{"formula": "BiScCl6", "sg": "P-31c", "xc": "r²SCAN", "D_calc [g cm⁻³]": 3.16, "energy relative to competing phases [meV atom⁻¹]": 2, "cohesive energy [eV/atom]": 3.56}
{"formula": "monoclinic Be₂₃Si₃P₁₄", "sg": "Pm", "xc": "r²SCAN", "D_calc [g cm⁻³]": 2.23, "energy relative to competing phases [meV atom⁻¹]": 95, "cohesive energy [eV/atom]": 3.93}
{"formula": "monoclinic potassium lithium tin nitride (K₄LiSn₂N₃)", "sg": "C2", "xc": "r²SCAN", "D_calc [g cm⁻³]": 2.33, "energy relative to competing phases [meV atom⁻¹]": 89, "cohesive energy [eV/atom]": 2.79}
{"formula": "CaCO3", "sg": "Cmcm", "xc": "r²SCAN", "D_calc [g cm⁻³]": 2.63, "cohesive energy [eV/atom]": 6.05, "observed": "CaCO3 (R-3c): cohesive energy 2849.3 kJ/mol (298 K, standard enthalpy of atomisation); CaCO3 (calcite, R-3c): density 2.71 g/cm³ (298 K)"}
{"formula": "monoclinic bismuth iron oxide (Bi₂FeO₅)", "sg": "P2₁", "xc": "r2SCAN+U+rVV10", "D_calc [g cm⁻³]": 8.74, "energy relative to competing phases [meV atom⁻¹]": 45}
{"formula": "glassy Ge₃₉Se₆₁ (at.%)", "xc": "a learned potential", "mass density ρm [g cm⁻³]": 4.346, "atomic number density ρ0 [atoms/nm³]": 34.213, "average coordination": 2.778}
{"formula": "Li5GaGe2O8", "sg": "P21", "xc": "r²SCAN", "D_calc [g cm⁻³]": 3.63, "energy relative to competing phases [meV atom⁻¹]": 20, "cohesive energy [eV/atom]": 4.71}
{"formula": "monoclinic rubidium thallium oxide (Rb₃TlO₃)", "sg": "P2₁/c", "xc": "r2SCAN+rVV10", "D_calc [g cm⁻³]": 5.41, "energy relative to competing phases [meV atom⁻¹]": -20, "cohesive energy [eV/atom]": 3.17}